Within r²SCAN, the Ta-Nb-Pt compound Ta6Nb5Pt [Immm] is found to have an interband ε2 (3 eV) of 16 and an interband ε2 (5 eV) of 17. Within r²SCAN, BaSrPdSi3 [Fmmm] is found to have a permittivity at 633 nm (ε1) of 1.6 and a permittivity at 633 nm (ε2) of 8.1.